Simulation summary

Formula & Space group & Functional & Result \\
\hline
TiTl$_{2}$F$_{6}$ & P$\bar{3}$m1 & GGA-PBEsol & volume of the unit cell (9 atoms) 143.0 Å³ \\
Nb$_{2}$Ba$_{5}$O$_{10}$ & C2 & r²SCAN & volume of the unit cell (34 atoms) 561.0 Å³ \\